## Li2MnO6W [No. 146]
r2SCAN+U results
sizes of spin moments (with spin-orbit coupling, Mn): 2.53 μB

## NaRhS3U [No. 63]
r²SCAN results
sizes of spin moments (with spin-orbit coupling, Rh): 0.20 μB
sizes of spin moments (with spin-orbit coupling, U): 1.19 μB

## Cl8Cu2KTe [No. 2]
r2SCAN+rVV10 results
sizes of spin moments (with spin-orbit coupling, Cu): 0.34 μB

## Al2CoCuIr2Ti2 [No. 115]
r²SCAN results
sizes of spin moments (with spin-orbit coupling, Co): 1.52 μB

## NpRbRhSe3 [No. 11]
r2SCAN+rVV10 results
sizes of spin moments (with spin-orbit coupling, Rh): 0.39 μB
sizes of spin moments (with spin-orbit coupling, Np): 3.21 μB

## Co2FePt6 [No. 69]
r²SCAN results
sizes of spin moments (with spin-orbit coupling, Fe): 3.42 μB
sizes of spin moments (with spin-orbit coupling, Co): 2.19 μB
sizes of spin moments (with spin-orbit coupling, Pt): 0.28 μB
net spin moment (with spin-orbit coupling): 9.08 μB per formula unit

## BiMnPt5 [No. 123]
r²SCAN results
sizes of spin moments (with spin-orbit coupling, Mn): 4.11 μB
net spin moment (with spin-orbit coupling): 4.67 μB per formula unit

## F6LiPuV [No. 163]
r2SCAN+U results
sizes of spin moments (with spin-orbit coupling, Pu): 4.29 μB
sizes of spin moments (with spin-orbit coupling, V): 2.25 μB